## monoclinic C<sub>12</sub>H<sub>10</sub>Li<sub>2</sub>N<sub>4</sub>O<sub>10</sub> [P2<sub>1</sub>/m, #11]
r2SCAN+rVV10 results
ratio of bulk to shear moduli (K/G): 2.15
longitudinal sound velocity: 5.17 km s⁻¹
transverse sound velocity: 2.77 km s⁻¹
mean sound speed: 3.09 km s⁻¹
Debye temperature: 443 K
κ<sub>min</sub>: 1.4 W m⁻¹ K⁻¹

## double perovskite Ba<sub>2</sub>LuNbO<sub>6</sub>
G₀W₀@r2SCAN results
minimum direct gap from r²SCAN-based G₀W₀: 4.93 eV
difference between the direct and fundamental band gaps (G0W0 from r2SCAN): 0.00 eV

## Pd6CuGa5 [P2/m]
DFT (r2SCAN) results
Im ε<sub>inter</sub> at ħω = 3 eV: 7.7
Im ε<sub>inter</sub> at ħω = 5 eV: 6.7

## Er2NiAs2 [P63/mmc], (10-14) surface, ending in As over Er
DFT (r2SCAN) results
displacement of surface arsenic atoms away from the middle of the slab: -0.11 Å

## TaNbCS2 [P3m1]
r2SCAN+rVV10 results
plasma frequency: 4.00 eV
√⟨v_F²⟩: 5.97 ×10⁵ m/s
ρ<sub>0λ</sub> product: 19.7 ×10⁻¹⁶ Ω m²
lowest Drude plasma frequency: 1.08 eV
largest principal plasma frequency: 4.83 eV
figure of merit ρλ along the optimal transport axis: 13.5 ×10⁻¹⁶ Ω m²

## rhombohedral CaLa<sub>2</sub>Ni<sub>2</sub>Pt<sub>7</sub> [R-3m, #166]
DFT (r2SCAN) results
EFG tensor eigenvalue V<sub>zz</sub> for Ca: 2.53 ×10²¹ V/m²
EFG asymmetry parameter η at the Ca site: 0.00
absolute value of the nuclear quadrupole coupling constant of calcium: 2.49 MHz
frequency of the uppermost Ca NQR line: 0.535 MHz
EFG asymmetry parameter η at the La site: 0.00

## tetragonal VMo<sub>8</sub> [I4/mmm, #139]
DFT (r2SCAN) results
CIE L*: 81
a* value: -1
CIE b*: 1
C*: 1

## trigonal Pt<sub>2</sub>Zn<sub>2</sub>Sn [P-3m1, #164]
SevenNet-0 (machine-learned potential) results
cell volume per atom: 18.4 A^3/atom

## monoclinic Cu<sub>2</sub>MnGeTe<sub>2</sub>S<sub>2</sub> [C2, #5]
r2SCAN+SOC results
magnetocrystalline anisotropy coefficient: 0.25 MJ/m³
magneto-crystalline anisotropy energy E<sub>MCA</sub>: 0.29 meV per magnetic atom

## tetragonal CaY<sub>2</sub>CSb [P4/mmm, #123], 121Sb Mössbauer resonance
DFT (r2SCAN) results
chemical isomer shift of antimony with respect to InSb: 1.74 mm/s
signed quadrupole coupling constant (QCC) of Sb: -2.02 mm/s
EFG tensor eigenvalue V<sub>zz</sub> for Sb: 4.62 ×10²¹ V/m²
EFG asymmetry parameter η at the Sb site: 0.00

## tetragonal TiMnAl<sub>6</sub> [P4/mmm, #123]
DFT (r2SCAN) results
distance between nearest aluminum atoms: 2.70 Å
nearest-neighbour Mn–Al distance: 2.70 Å
nearest-neighbour Ti–Al distance: 2.70 Å

## NaBr(100) on top of PdP<sub>2</sub>O<sub>6</sub>(010)
r2SCAN+rVV10 results
minimum interfacial distance: 2.31 Å

## orthorhombic ZrFe<sub>6</sub>Ga<sub>6</sub> [Immm, #71]
DFT (r2SCAN) results
mass density: 7.75 g cm⁻³
energy relative to competing phases: -27 meV per atom
E<sub>coh</sub>: 4.17 eV atom⁻¹
density of states at the Fermi level: 0.37 per eV per atom

## La<sub>26</sub>Hf<sub>6.8</sub>Si<sub>4.9</sub>O<sub>62.3</sub> glass
r2SCAN+rVV10 results
remark: a learned potential made the glass
Cahill–Pohl κ<sub>min</sub> at room temperature: 0.76 W m⁻¹ K⁻¹
high-temperature minimum thermal conductivity (Cahill model): 0.83 W m⁻¹ K⁻¹
speed of sound (longitudinal): 4.58 km s⁻¹
transverse elastic wave velocity: 2.31 km s⁻¹

## rhombohedral GaSn<sub>4</sub>Sb<sub>5</sub> [R3m, #160]
r2SCAN+rVV10 shifted to the HSE06 gap results
index of refraction at 589 nm for light polarized perpendicular to the c-axis: 4.31
refractive index along the c axis at 589 nm: 3.81

## monoclinic Y<sub>2</sub>ZnAl<sub>2</sub> [C2/m, #12]
DFT (r2SCAN) results
density of states at the Fermi level: 0.43 per eV per atom

## monoclinic Bi(HSeO<sub>3</sub>)(SeO<sub>3</sub>) [Cc, #9]
r2SCAN+rVV10 results
elastic constant C<sub>46</sub>: 1.0 GPa

## trigonal NiMnAsO<sub>6</sub> [P-31c, #163]
r2SCAN+U results
plasma frequency: 1.62 eV
√⟨v_F²⟩: 1.60 ×10⁵ m/s
ρ<sub>0λ</sub> product: 32.2 ×10⁻¹⁶ Ω m²
lowest Drude plasma frequency: 1.33 eV
largest principal plasma frequency: 2.09 eV
figure of merit ρλ along the optimal transport axis: 20.6 ×10⁻¹⁶ Ω m²

## ScZr2Ga6 [P6/mmm]
DFT (r2SCAN) results
Ga 4p orbital occupancy per atom: 2.4
normalized first moment of the occupied Ga 4p projected density of states about E<sub>F</sub>: -3.59 eV

## Al2Ga3Sb2As3 [Cm]
DFT (r2SCAN) results
conduction-band effective mass: 0.20 m_e

## LaAgSn2Se4 [P2/m]
r2SCAN+rVV10 results
bulk modulus K: 58 GPa

## tetragonal Be<sub>2</sub>SeS [I-42d, #122], beryllium vacancy (V<sub>Be</sub>)
hybrid DFT (HSE06) results
remark: further charges may be stable
transition level ε(-/2-) measured from the VBM: 1.44 eV
transition level ε(-/2-) measured down from the CBM: 2.26 eV

## hexagonal NiPt<sub>3</sub> [P6<sub>3</sub>/mmc, #194]
hybrid DFT (HSE06) results
theoretical energy band gap: 0.00 eV

## hexagonal Sc<sub>3</sub>GaAl<sub>3</sub>Ge<sub>2</sub> [P-62m, #189]
DFT (PBEsol) results
formation energy from the elements: -0.61 eV atom⁻¹